DFT results

[r²SCAN with hybrid band edges] GaN/a-Ga₀.₇Ta₀.₃O₁.₈ interface (remark: a learned potential made the glass; this method failed a lab check: barrier for electrons): electron barrier = 1.284 eV
[r²SCAN] MnNiSi₄ (space group P4/mmm, tetragonal) (remark: without LO-TO splitting): highest zone-center phonon = 513 cm⁻¹